According to r2SCAN+rVV10 and r2SCAN, BaCdFSb (space group P4/nmm) has an αe of 0.921, an Eb (electron polaron) of 23 meV, a polaronic electron mass of 0.24 m_e and an average LO phonon energy of 24 meV.
At the r2SCAN+rVV10 and r2SCAN level, Cs2HgPdCl6 (space group I4/mmm) shows an αe of 2.89, an Eb (electron polaron) of 47 meV, a Frohlich coupling strength for holes of 3.09, a polaron binding energy Ep (holes) of 50 meV and an average LO phonon energy of 15 meV.
According to r²SCAN, CuGaMg2S4 (space group I-42m) has an αe of 0.513, an Eb (electron polaron) of 25 meV, a polaronic electron mass of 0.27 m_e, a Frohlich coupling strength for holes of 1.56, a polaron binding energy Ep (holes) of 76 meV and an average LO phonon energy of 48 meV.
At the r²SCAN level, Cu2MgS3SeSi (space group Cm) shows an αe of 0.375, an Eb (electron polaron) of 16 meV, a polaronic electron mass of 0.28 m_e, a Frohlich coupling strength for holes of 0.761, a polaron binding energy Ep (holes) of 33 meV and a hole-polaron mass m_pol of 1.2 m_e.